Simulation summary

When orthorhombic CaSO4 (Cmcm, orthorhombic) is calculated with DFT (LDA), the cell volume V (24 atoms) is 312.8 Å³ and the volume per atom is 13.03 Å³.
When hexagonal Sr4Cd2As2Se3 (P63/mmc, hexagonal) is calculated with r2SCAN+rVV10, the cell volume is 621.9 Å³ and the number of formula units Z is 2.
When triclinic Li10Fe2N7 (P1, triclinic) is calculated with DFT-r2SCAN, the volume of the unit cell (19 atoms) is 185.2 Å³.
We ran OFR2 on Ru2Rh (P63/mmc) and found that its unit cell volume (Z = 2) is 80.74 Å³.
When trigonal In2AlN2As (P3m1, trigonal) is calculated with PET-OMAD-S (machine-learned potential), the unit cell volume is 208.3 Å³ and the number of atoms in the cell is 12.
We ran GFN1-xTB (tight binding) on orthorhombic ordered In0.5Ga0.5N (Ima2, orthorhombic) and found that its volume of the unit cell is 476.7 Å³ and its number of atoms in the cell is 32.
When In2Ga3As3S3 (P31m) is calculated with DFT-r2SCAN, the cell volume V is 270.9 Å³, the number of atoms in the cell is 11 and the volume per atom is 24.63 Å³.
When Be2CuGaTe4 (I-42m) is calculated with SevenNet-l3i5 (machine-learned potential), the cell volume V (16 atoms) is 410.8 Å³.